Calculated properties

Within r2SCAN, orthorhombic NbCoOs [Imma] is found to have a cell volume V of 173.2 Å³ and a number of formula units Z of 4.
Within LDA, Pb5C4Ge [R3m] is found to have a cell volume V (hexagonal axes) of 623.3 Å³, a number of atoms in the cell of 30 and a volume per atom of 20.78 Å³.
Within PBE, tetragonal CoNiCu2 [P4mm] is found to have a cell volume V (Z = 1) of 45.53 Å³.
monoclinic FeO4 [C2/c] was studied in rev-vdW-DF2, where its cell volume V (Z = 4) equals 264.0 Å³ and its volume per atom equals 13.20 Å³.